First-principles data

WSi7GeC7 [Cm], small pair separation by r2SCAN (remark: doubtful: the cells may differ in a second way, such as a distortion that only some of them made, so their differences needn't come from the stated change) -> pair interaction energy (negative = attractive) -1.288 eV
NaZn7O8 [Fmm2], close pair by HSE06 (remark: doubtful: it includes the strain energy of another functional's geometry) -> pair interaction energy (negative = attractive) 0.078 eV
Ga6CdN2P5 [C2], two widely spaced dopants by r²SCAN+D3(BJ)-ATM (remark: doubtful: it includes the strain energy of another functional's geometry) -> pair interaction energy (negative = attractive) -0.175 eV
Cu5SbAs2Se8 [P1], middle pair by PET-OMAD-S (machine-learned potential) -> pair interaction energy (negative = attractive) -0.831 eV